Simulation summary

crystal; symmetry; theory; result
NbZr₃O₈; No. 25; PBE; "unit cell volume 136.5 Å³; number of atoms in the cell 12"
Pb6OSe5; C2/m; PBE; "unit cell volume 677.5 Å³; number of formula units Z 2"
BaTaS₃; No. 194; revPBE; "unit cell volume 245.9 Å³; number of atoms in the cell 10"
Cs2Se; P4/nmm; r2SCAN+rVV10; "unit cell volume 263.6 Å³; number of atoms in the cell 6"
Ba2CrWO6; I4/mmm; r2SCAN+U+rVV10; unit cell volume (Z = 2) 272.2 Å³
CsHg; No. 2; PBEsol; unit cell volume (Z = 4) 366.4 Å³
MgIn2O4; Cmce; r²SCAN; "unit cell volume 342.5 Å³; number of formula units Z 4"
MgBe₂TeO₆; No. 7; r²SCAN; unit cell volume (Z = 2) 198.4 Å³
FePd6Bi; Fm-3m; r²SCAN; "unit cell volume 505.9 Å³; number of formula units Z 4"
CoMo₂Si₂; No. 12; PET-OMat-S (machine-learned potential); "unit cell volume (20 atoms) 267.6 Å³; volume per atom 13.38 Å³"
Sn₂SSe₃; No. 2; rev-vdW-DF2; "unit cell volume 313.7 Å³; number of formula units Z 2; volume per atom 26.14 Å³"
SrPtPdZn; No. 160; PBEsol; "unit cell volume (hexagonal axes) 255.6 Å³; number of atoms in the cell 12"
YScV2O8; I-4m2; PET-OMAD-S (machine-learned potential); "unit cell volume 297.1 Å³; number of formula units Z 2; volume per atom 12.38 Å³"
KVWCl6; R3; r2SCAN+U+rVV10; "unit cell volume (hexagonal axes) 739.3 Å³; number of formula units Z 3"
Sr₂Ir₃Rh; No. 166; PBEsol; unit cell volume (hexagonal axes, 18 atoms) 333.8 Å³
YLuLa₂O₆; No. 164; PBEsol; unit cell volume (Z = 1) 163.7 Å³
scheelite-type NaO₄I; -; PBE; unit cell volume (24 atoms) 367.3 Å³
NbCo₂B₂; No. 139; r²SCAN; "unit cell volume (10 atoms) 95.50 Å³; volume per atom 9.550 Å³"
MgAgCu2; I-4m2; PBEsol; unit cell volume (8 atoms) 113.8 Å³
CdBe₃Te₄; No. 8; PBEsol; "unit cell volume 399.1 Å³; number of atoms in the cell 16"
CoAuSn8; C222; PBEsol; "unit cell volume 463.3 Å³; number of atoms in the cell 20"
YAu₂GaAl; No. 129; PBEsol; "unit cell volume 191.6 Å³; number of atoms in the cell 10; volume per atom 19.16 Å³"
Co₂RhAl; No. 123; PET-OMat-S (machine-learned potential); "unit cell volume (4 atoms) 50.05 Å³; volume per atom 12.51 Å³"
ScN (scandium nitride); No. 187; PBEsol; unit cell volume (Z = 1) 22.87 Å³